Computed values

Task: estimate the r²SCAN result for monoclinic LaPd2In2 in P21/m, no. 11.
Answer: shear modulus 14.2 GPa, Young's modulus E 40.3 GPa, transverse contraction ratio 0.43, volumetric mass density 8.40 g cm⁻³, K 89.7 GPa and universal anisotropic index 4.0

Q: What does r²SCAN give for orthorhombic Ru6GaAl5 in Immm, no. 71?
A: The shear modulus is 115 GPa, the Young's modulus E is 295 GPa, the transverse contraction ratio is 0.28, the volumetric mass density is 8.44 g cm⁻³, the K is 223 GPa and the universal anisotropic index is 0.20.

Task: estimate the r²SCAN result for CoRh2Ge4 in C2/m.
Answer: shear modulus 58.9 GPa, Young's modulus E 153 GPa, transverse contraction ratio 0.30, volumetric mass density 8.21 g cm⁻³, K 124 GPa and universal anisotropic index 1.1

Q: What does r²SCAN+rVV10 give for monoclinic Y6Pt2Te3S in C2/m, no. 12?
A: The shear modulus is 33.8 GPa, the Young's modulus E is 87.5 GPa, the transverse contraction ratio is 0.30, the volumetric mass density is 7.00 g cm⁻³, the K is 71.3 GPa and the universal anisotropic index is 0.64.

Task: estimate the r²SCAN result for orthorhombic Sc2Pd5Ga in Pbam, no. 55.
Answer: shear modulus 31.1 GPa, Young's modulus E 87.2 GPa, transverse contraction ratio 0.40, volumetric mass density 9.12 g cm⁻³, K 150 GPa and universal anisotropic index 0.28

Task: estimate the r²SCAN result for tetragonal YScIr2 in P4/mmm, no. 123.
Answer: shear modulus 59.5 GPa, Young's modulus E 159 GPa, transverse contraction ratio 0.33, volumetric mass density 11.8 g cm⁻³, K 156 GPa and universal anisotropic index 0.34

Task: estimate the r²SCAN+U result for rhombohedral Fe3MoO6 in R3, no. 146.
Answer: shear modulus 78 GPa and Young's modulus E 208 GPa

Task: estimate the r²SCAN result for hexagonal CrIrGa in P-62m, no. 189.
Answer: shear modulus 86 GPa and Young's modulus E 223 GPa